With DFT (r2SCAN), we obtain for Cu₀.₅₇Ta₀.₃₇Zr₀.₀₆ amorphous alloy (remark: a learned potential made the glass; the alloy has partly unmixed) a ρ (Kubo-Greenwood, 300 K) of 152 μΩ-cm. With DFT (r2SCAN), we obtain for Cu₀.₆₁Si₀.₃₉ amorphous alloy (remark: a learned potential made the glass; some cells are partly ordered) a ρ (Kubo-Greenwood, 300 K) of 143 μΩ-cm.